formula  space group  theory  λ⟨ω²⟩ (r2SCAN) [meV²]  logarithmic average phonon frequency ω_log in r2SCAN [meV]
Cs6KPt  C2/c  DFT (r2SCAN)  3  2.9